Computed values

formula, symmetry, case, method, ηPV (450 nm laser illumination) [%], Voc (450 nm laser) [V], Jsc/Pin (450 nm laser) [mA/W], FF under 450 nm laser irradiation [%]
TeS5, C2, "light: 450, lifetime: 1, gap: HSE06, bands: semilocal", "a photovoltaic cell's simulation (drift-diffusion, with HSE06's gap and AMSET on r2SCAN's bands)", 50.7, 1.65, 352, 87